When CaSnO3 (P4/mbm, tetragonal) is calculated with WC, the calculated Eg (direct) is 2.218 eV.